First-principles data

With HSE06 with spin–orbit coupling, we obtain for p-type transport in hexagonal Rb3Bi a Seebeck coefficient at 600 K and a carrier concentration of 1e+18 cm⁻³ of -65 μV/K, a Seebeck coefficient at 600 K and a carrier concentration of 1e+19 cm⁻³ of -61 μV/K and a Seebeck coefficient at 600 K and a carrier concentration of 1e+21 cm⁻³ of 149 μV/K.
With r2SCAN with spin–orbit coupling, we obtain for p-type transport in Ba3B6O11F2 (space group P2_1, no. 4) (remark: The holes are so heavy that they may hop rather than move in bands, which the calculation assumes) a Seebeck coefficient at 600 K and a carrier concentration of 1e+18 cm⁻³ of 762 μV/K, a Seebeck coefficient at 600 K and a carrier concentration of 1e+19 cm⁻³ of 564 μV/K, a Seebeck coefficient at 600 K and a carrier concentration of 1e+20 cm⁻³ of 365 μV/K and a Seebeck coefficient at 600 K and a carrier concentration of 1e+21 cm⁻³ of 158 μV/K.